Computed values

Ta3Mo4 [R-3m]; EAM (force field); volume 17 Å3/atom
In0.3125Ga0.6875As0.25P0.75/Al0.625Ga0.375As on GaAs(001); HSE06 + spin-orbit coupling; CBM of Al0.625Ga0.375As relative to In0.3125Ga0.6875As0.25P0.75 0.193 eV; VBM of In0.3125Ga0.6875As0.25P0.75 relative to Al0.625Ga0.375As 0.030 eV; calculated Eg(In0.3125Ga0.6875As0.25P0.75) 1.732 eV; calculated Eg(Al0.625Ga0.375As) 1.955 eV